Simulation summary

Crystal  Space group  Theory  Result
SnPd2Ca  C2/m  r2SCAN meta-GGA  volume of the unit cell 169.9 Å³; number of atoms in the cell 8
In4Ga3P6Sb  R3m  SevenNet-l3i5 (machine-learned potential)  volume of the unit cell (hexagonal axes, Z = 3) 1060 Å³
NiPtFe2  I4/mmm  DFT (PBEsol)  volume of the unit cell (8 atoms) 97.03 Å³
AlScO3  R-3c  SevenNet-l3i5 (machine-learned potential)  volume of the unit cell (hexagonal axes) 291.0 Å³; number of formula units Z 6
YSi3  I4/mmm  DFT (PBEsol)  volume of the unit cell (32 atoms) 548.5 Å³
Na3LaPu2Te6  C2/m  r²SCAN+rVV10  volume of the unit cell 792.5 Å³; number of formula units Z 2
chalcopyrite MgSiN2  -  r2SCAN meta-GGA  volume of the unit cell (Z = 4) 168.6 Å³; volume per atom 10.54 Å³
RbCs2AsF6  Fm-3m  DFT (PBEsol)  volume of the unit cell (40 atoms) 829.6 Å³
Zr5RuFe4  P4/mmm  DFT (PBEsol)  volume of the unit cell (10 atoms) 156.3 Å³; volume per atom 15.63 Å³
Al2GaAs2Sb  P3m1  vdW-DF-cx  volume of the unit cell (Z = 1) 154.0 Å³; volume per atom 25.67 Å³
SnHgAg2Se4  Pmn21  r2SCAN meta-GGA  volume of the unit cell 451.3 Å³; number of atoms in the cell 16
Hg2CdSe3  C2  DFT (PBEsol)  volume of the unit cell (12 atoms) 304.5 Å³
ZnNa2SiSe4  I-42m  r2SCAN meta-GGA  volume of the unit cell 362.7 Å³; number of atoms in the cell 16; volume per atom 22.67 Å³
Zn5SSe2Te2  I-4m2  HSE06 hybrid DFT  volume of the unit cell 493.8 Å³; number of formula units Z 2; volume per atom 24.69 Å³
AlAsO4  Cmmm  vdW-DF3-opt1  volume of the unit cell (12 atoms) 110.8 Å³
MoTiCN  P4/mmm  optB88-vdW  volume of the unit cell 40.68 Å³; number of atoms in the cell 4
Ir2CoS4  Fd-3m  r²SCAN+rVV10  volume of the unit cell 953.7 Å³; number of formula units Z 8
Au2Pt2ZrLu  Cm  SevenNet-l3i5 (machine-learned potential)  volume of the unit cell (Z = 2) 229.2 Å³
Al2Ga2GeO8  Cm  SevenNet-l3i5 (machine-learned potential)  volume of the unit cell (Z = 2) 280.2 Å³
RhSr15Ge16O48  Fmm2  r²SCANh  volume of the unit cell 3475 Å³; number of formula units Z 4
CoF3  R-3c  r2SCAN meta-GGA  volume of the unit cell (hexagonal axes) 288.5 Å³; number of formula units Z 6
Ti2PtNi  P21/m  DFT (PBEsol)  volume of the unit cell (Z = 2) 112.6 Å³
CaCdMg2Se4  Cm  DFT (PBEsol)  volume of the unit cell 458.3 Å³; number of formula units Z 2
ordered SnZr0.5Ti0.5O3  P4mm  PET-MAD-S 1.6 (machine-learned potential)  volume of the unit cell 137.9 Å³; number of atoms in the cell 10
InAu2  I4/mcm  DFT (PBEsol)  volume of the unit cell 244.5 Å³; number of formula units Z 4
Hf2MgN3I  P4/mmm  DFT (PBEsol)  volume of the unit cell (Z = 1) 103.0 Å³
MoSTe  Imm2  rev-vdW-DF2  volume of the unit cell 532.7 Å³; number of atoms in the cell 24; volume per atom 22.19 Å³
ordered In0.75Ga0.25Te0.25S0.75  Pm  PET-MAD-S 1.6 (machine-learned potential)  volume of the unit cell (8 atoms) 207.8 Å³
Sn3Zr5  P63/mcm  BLYP  volume of the unit cell (16 atoms) 382.2 Å³; volume per atom 23.89 Å³
Zn4Sc2YMg  R-3m  r2SCAN meta-GGA  volume of the unit cell (hexagonal axes, 24 atoms) 462.2 Å³
GaIn3  Fm-3m  PET-OMat-S (machine-learned potential)  volume of the unit cell 411.7 Å³; number of formula units Z 4
CsH  Cmme  r2SCAN meta-GGA  volume of the unit cell 1001 Å³; number of atoms in the cell 24; volume per atom 41.71 Å³